Computed values

TiIrCoIn [F$\bar{4}$3m, no. 216] by optB88-vdW+SOC (remark: other calculations of this phase find no net moment) → magnetic moment 1.01 μB/formula unit
TlFeO2 [R-3m] by r²SCAN → net magnetic moment 0.00 μB/formula unit
Sr$_8$Cu$_7$ZnF$_{32}$ [Immm, no. 71] by r²SCAN+U (remark: the magnetic order is undecided) → total magnetic moment per formula unit 1.00 μB
Ti4MoW3C4N4 [P3m1] by GGA-PBE (remark: another spin order may be lower) → magnetic moment 3.33 μB/formula unit
Ge$_3$TeSe$_2$ [Pnma, no. 62] by r²SCAN → net magnetic moment 0.00 μB per formula unit
CeAg2Ga2 [I4/mmm] by SCAN (remark: another spin order may be lower) → magnetic moment 0.97 μB per formula unit
PtC8S4F12 [P21/c] by r²SCAN+rVV10 → magnetic moment 0.00 μB per formula unit
Zn$_2$TeS [P3, no. 143] by r²SCAN+rVV10 → magnetic moment 0.00 μB per formula unit